| Compound | Space group | Method | Remark | ΔH_f [eV atom⁻¹] |
|---|---|---|---|---|
| Cs₂Cu₂ZrTe₄ | C222 | MS1 | doubtful: it includes the strain energy of another functional's geometry | -0.8 |